Computed values

TiSi(111)/Si(001) junction with Nb replacing Ti at the interface, areal density 1.12 × 10¹⁴ cm⁻² by r2SCAN (remark: an idealized interface; this method failed its lab check) → segregation energy E_seg from the TiSi interior -0.09 eV, ΔSBH for electrons (doped − undoped) -0.02 eV
Si-site Al at the interface of TiSi2(010) (C54 structure) with silicon (001), areal density 0.67 × 10¹⁴ cm⁻² by r2SCAN (remark: the contact is strongly strained; the reference site may not be converged; an idealized interface; this method failed its lab check) → energy of segregation from the silicon interior to the interface -1.60 eV, segregation energy referenced to the C54-TiSi2 interior (negative favours the interface) -0.83 eV
In0.5Al0.5P on (001) In0.5Ga0.5P with S substitution for P at the interface, areal density 1.55 × 10¹⁴ cm⁻² by HSE06 → segregation energy E_seg from the In0.5Ga0.5P interior -0.01 eV, segregation energy E_seg from the In0.5Al0.5P interior 0.00 eV, dopant energy in bulk In0.5Al0.5P relative to bulk In0.5Ga0.5P -0.01 eV